r2SCAN+rVV10 run on CrTi2S6 [C2/m, #12], (40-1)-oriented surface, S-terminated, with Ti beneath finished: work function = 6.5 eV